| compound | symmetry | case | theory | result | observed |
|---|---|---|---|---|---|
| rhombohedral InSe (0001) grown on ScAlN$_2$ (010) [wurtzite (10-10)] | - | - | r²SCAN+rVV10 | work of separation W$_{sep}$ 0.63 J/m^2; shortest nearest-neighbour distance across the interface 3.04 Å; interfacial dipole energy 0.62 eV | - |
| Ni$_2$Ge | #194 | Ge-site Bi, 1 in every 12 substituted | r²SCAN+SOC | D(E) averaged from about 0.4 eV below to about 0.4 eV above E$_F$ 0.569 states/eV per atom | - |
| C$_{10}$H$_8$BrNO$_3$ | #4 | - | r²SCAN+rVV10 | theoretical smallest direct band-gap energy E$_g$,dir 2.98 eV | - |
| ScCoPtIn | #216 | - | r2SCAN | wavelength of the reflectance dip 570 nm; dip reflectance 45 % | - |
| Na$_3$SbO$_3$ | #217 | Sb-site Cr, at the chemical potential limit most favorable to the defect | r²SCAN with HSE06 band edges | midgap formation energy 1.26 eV | - |
| Y$_3$Rh$_2$Sn$_7$ | #65 | - | r2SCAN | reflectivity for light of wavelength 450 nm 54 %; reflectivity for light of wavelength 550 nm 57 %; reflectivity for light of wavelength 633 nm 56 %; reflectivity for light of wavelength 650 nm 56 % | - |
| LaZn$_2$InAl | #119 | (001) facet, top layer La, then Zn and, on the other side, top layer Zn, then InAl | r2SCAN | mean specific surface energy 1.40 J/m^2; average of the principal surface stresses (mean of both faces, tension positive) 0.0 N/m | - |
| Li$_3$ScBr$_6$ | #5 | - | r²SCAN+rVV10 | density-of-states mass of conduction electrons 7.5 m₀; conduction band effective density of states N$_c$ at 300 K 5.2e+20 cm^-3; energy offset of the second conduction band from the first 0.01 eV; hole effective mass m$_h$* 1.9 m₀; density-of-states mass m$_d$* for holes 5.4 m₀; 300 K effective density of valence-band states N$_V$ 3.2e+20 cm^-3 | - |
| RbYTe$_2$ | #194 | n-type conduction | HSE06 + SOC | Seebeck coefficient α for a doping density of 1e+18/cm³ at 900 K -674 μV K⁻¹; Seebeck coefficient α for a doping density of 1e+19/cm³ at 900 K -476 μV K⁻¹; Seebeck coefficient α for a doping density of 1e+20/cm³ at 900 K -281 μV K⁻¹; Seebeck coefficient α for a doping density of 1e+21/cm³ at 900 K -115 μV K⁻¹ | - |
| CdAlBiTe | #29 | temperature: 300, bands: hse06, carriers: electrons, doping: 19 | phonons at Γ and the response to a field (r²SCAN+rVV10) | static dielectric constant used in AMSET 13.0; polar phonon effective energy ħω_eff 21 meV | - |
| Ce$_4$GaSbS$_9$ | #41 | - | r2SCAN | energy above the convex hull 0.0 meV atom⁻¹; cohesive energy (E$_{coh}$) 5.01 eV atom⁻¹; ρ$_{calc}$ 4.76 g/cm3 | Ce4GaSbS9 (orthorhombic): density = 4.831 g/cm³ (X-ray density) |
| Cu3CoPtNi | P4mm | - | PBEsol | formation energy from the elements 0.08 eV atom⁻¹ | - |
| Mg5Zn2As2Te4 | P-3m1 | - | r²SCAN+rVV10 | ρ$_{calc}$ 5.04 g/cm3; cohesive energy (E$_{coh}$) 2.98 eV atom⁻¹ | - |
| La2Co2Br | P-6m2 | - | r2SCAN | formation energy from the elements -0.73 eV atom⁻¹ | - |
| ScCo3Ru3P4 | P-6m2 | - | r2SCAN | Co quadrupolar coupling magnitude 22.1 MHz; highest NQR transition frequency for Co 4.57 MHz; principal EFG component V$_{zz}$ at the Ru site 6.63 ×10²¹ V/m²; EFG asymmetry parameter η at the Ru site 0.95; Ru quadrupolar coupling magnitude 73.8 MHz; highest NQR transition frequency for Ru 19.7 MHz | - |
| Hf2TaNbCr2N6 | C2 | - | r2SCAN | magnetization M 0.44 Bohr magnetons per atom | - |